monoclinic Cu₂MgGeO₄ [Pc] / r2SCAN / conventional cell volume (Z = 2) 189.1 Å³
tetragonal RuCo₂MnNi₄ [P4̄m2] / PET-OMat-S (machine-learned potential) / unit cell volume 92.04 Å³ / number of formula units Z 1